Simulation summary

Q: What does r²SCAN with spin–orbit coupling give for orthorhombic YSI (space group Pmmn)?
A: The valence spin splitting is 0.00 meV, the valence spin splitting coefficient α is 0.00 eV Å, the conduction spin splitting is 0.00 meV and the conduction spin splitting coefficient α is 0.00 eV Å.

Task: estimate the r²SCAN with spin–orbit coupling result for trigonal TlSnAsF6 (space group P3).
Answer: valence spin splitting 0.00 meV, conduction spin splitting 50 meV and conduction spin splitting coefficient α 0.21 eV Å

Task: estimate the r²SCAN with spin–orbit coupling result for cubic Cs4CaCd3Br12 (space group Im-3m).
Answer: valence spin splitting 0.00 meV, valence spin splitting coefficient α 0.00 eV Å, conduction spin splitting 0.00 meV and conduction spin splitting coefficient α 0.00 eV Å

Task: estimate the r²SCAN with spin–orbit coupling result for Sr2ZnO2BrCl (space group I4mm).
Answer: valence spin splitting 0.00 meV and conduction spin splitting 0.00 meV